{"formula": "Zr6C2N", "sg": "C2/m", "xc": "DFT-r2SCAN", "volume [A^3/atom]": 16.9}
{"formula": "Cu2ZnSnSSe3", "sg": "P1", "case": "-1.5% uniaxial strain along [001]", "xc": "DFT-r2SCAN", "volume [A^3/atom]": 22.1}